monoclinic PbIn<sub>2</sub>I<sub>2</sub>Br<sub>2</sub> in C2/m / HSE06 hybrid DFT / calculated electronic band gap of a single layer: 2.78 eV